First-principles data

Compound  Space group  Theory  Real part of the relative permittivity at 633 nm  ε″(633 nm)
orthorhombic InMg<sub>2</sub>Ca<sub>5</sub>  Pbam, No. 55  r2SCAN  -8.4  7.7
monoclinic Sn<sub>4</sub>Mg<sub>2</sub>Sr<sub>3</sub>  C2/m, No. 12  r2SCAN  13  22
trigonal TiSc<sub>3</sub>C<sub>2</sub>S<sub>2</sub>  P3m1, No. 156  r2SCAN  14  9.6
LaTiAs2  R-3m  r2SCAN  9.7  14
trigonal Ag<sub>2</sub>Mg<sub>7</sub>  P-3m1, No. 164  r2SCAN  -30  18
tetragonal CuMgGe  P4/nmm, No. 129  r2SCAN  -2.7  6.6
cubic Au  Im-3m, No. 229  r2SCAN  -13  4.2
cubic Sn<sub>12</sub>Pd<sub>4</sub>Y  Im-3, No. 204  r2SCAN  -9.1  31
YPd2B2C  I4/mmm  r2SCAN  2.6  8.6
monoclinic Nb<sub>2</sub>ZrCa<sub>3</sub>N<sub>6</sub>  C2/m, No. 12  r2SCAN  4.8  0.98
tetragonal InPd<sub>9</sub>Zr<sub>2</sub>  P4/mmm, No. 123  r2SCAN  13  39
ScZrAu4  P4/mmm  r2SCAN  12  21